r2SCAN run on wurtzite ZnO, Sn_Zn–H_i complex (remark: Sn_Zn–H_i(+3) is lower with its parts further apart) finished: metastable charge-state transition level (+2/+3) referenced to the VBM = 1.03 eV